DFT results

With r2SCAN, we obtain for ScRh6Ge4 (P-6m2) a line resistivity at 8 nm linewidth and 300 K (square cross-section, r2SCAN with any spin-orbit coupling correction) of 48.5 μΩ-cm, an electron transport relaxation time τtr at 300 K (Drude model, r2SCAN, incl. any SOC correction) of 13.8 fs, an electrical resistivity due to phonon scattering at 77 K in the Ziman approximation, using r2SCAN with any correction for spin-orbit interaction of 6.85 μΩ-cm, a Drude plasma energy at the r2SCAN level, with any correction for the spin-orbit interaction of 2.98 eV, a relative increase in electron-phonon resistivity with temperature at 300 K in r²SCAN (spin-orbit correction included, if any) of 0.357 % per K and a resistivity along the most resistive direction divided by that along the least resistive (r²SCAN, any spin-orbit correction included) of 1.76. Calculations on La3S4 (I4/mmm) with r2SCAN yield a line resistivity at 8 nm linewidth and 300 K (square cross-section, r2SCAN with any spin-orbit coupling correction) of 55.9 μΩ-cm, an electron transport relaxation time τtr at 300 K (Drude model, r2SCAN, incl. any SOC correction) of 14.2 fs, an electrical resistivity due to phonon scattering at 77 K in the Ziman approximation, using r2SCAN with any correction for spin-orbit interaction of 5.81 μΩ-cm, a Drude plasma energy at the r2SCAN level, with any correction for the spin-orbit interaction of 3.01 eV, a relative increase in electron-phonon resistivity with temperature at 300 K in r²SCAN (spin-orbit correction included, if any) of 0.365 % per K and a resistivity along the most resistive direction divided by that along the least resistive (r²SCAN, any spin-orbit correction included) of 1.95. With r2SCAN, we obtain for Ba3Cu4As4 (C2/m) a line resistivity at 8 nm linewidth and 300 K (square cross-section, r2SCAN with any spin-orbit coupling correction) of 33.8 μΩ-cm, an electron transport relaxation time τtr at 300 K (Drude model, r2SCAN, incl. any SOC correction) of 28.6 fs, an electrical resistivity due to phonon scattering at 77 K in the Ziman approximation, using r2SCAN with any correction for spin-orbit interaction of 9.32 μΩ-cm, a Drude plasma energy at the r2SCAN level, with any correction for the spin-orbit interaction of 1.87 eV, a relative increase in electron-phonon resistivity with temperature at 300 K in r²SCAN (spin-orbit correction included, if any) of 0.350 % per K and a resistivity along the most resistive direction divided by that along the least resistive (r²SCAN, any spin-orbit correction included) of 17.73. Calculations on ordered ScGa0.5Al2.5 (I4mm) with r2SCAN yield a line resistivity at 8 nm linewidth and 300 K (square cross-section, r2SCAN with any spin-orbit coupling correction) of 27.2 μΩ-cm, an electron transport relaxation time τtr at 300 K (Drude model, r2SCAN, incl. any SOC correction) of 14.1 fs, a Ziman resistivity ρe-ph at T = 77 K of 1.52 μΩ-cm, a Drude plasma energy at the r2SCAN level, with any correction for the spin-orbit interaction of 5.00 eV, a relative increase in electron-phonon resistivity with temperature at 300 K in r²SCAN (spin-orbit correction included, if any) of 0.390 % per K and a resistivity along the most resistive direction divided by that along the least resistive (r²SCAN, any spin-orbit correction included) of 1.29.